Computed values

1. Ti6P2O (#12): r²SCAN Im ε_inter at ħω = 3 eV 13, Im ε_inter at ħω = 5 eV 8.6
2. Rh4B3 (R-3m): r²SCAN N_4d(E_F) of Rh in states/(eV·Rh atom) 0.67, N_2p(E_F) of B in states/(eV·B atom) 0.075
3. C12H10Cl2CsN2O4 (#2), small electron polaron: r²SCAN+rVV10 (remark: no self-trapped carrier was found) stabilisation energy of the self-trapped state 0.00 eV
4. lithium americium selenide (LiAmSe2) (#166): r²SCAN average atomic basin volume of lithium from Bader analysis 4.2 Å^3, average atomic basin volume of americium from Bader analysis 20.9 Å^3, average atomic basin volume of selenium from Bader analysis 35.8 Å^3